DFT results

Q: What does r²SCAN+rVV10 give for Fd-3m PrMg2(110) on Pca21 ZrO2(110)?
A: The smallest cross-interface atomic separation is 2.02 Å and the interfacial dipole is 0.734 eV.

Q: What does r²SCAN+rVV10 give for HfN(100) on a Gd2Ti2O7(100) substrate?
A: The smallest cross-interface atomic separation is 2.00 Å and the interfacial dipole is -2.70 eV.

Q: What does r²SCAN+rVV10 give for TaS2(0001) on a Ba2TiSi2O8(100) substrate?
A: The smallest cross-interface atomic separation is 1.68 Å and the interfacial dipole is 2.21 eV.

Task: estimate the r²SCAN+rVV10 result for Ta(111) on an AlF3(0001) substrate, lattice match 4.
Answer: smallest cross-interface atomic separation 2.07 Å and interfacial dipole -3.00 eV